Compound & Symmetry & Case & Theory & Cubic forces at classical thermal displacements percent of harmonic & Four phonon percent of heat carrying phonons scattering & Tunnelling percent of conductivity \\
\hline
O$_6$SrTeTi & P312 & absolute temperature 300 K & r²SCAN & 14 & 5 & 3 \\